DFT results

## La2InGa3Al4 intermetallic (space group #38)
GGA-PBEsol results
unit cell volume: 416.0 Å³
number of atoms in the cell: 20
volume per atom: 20.80 Å³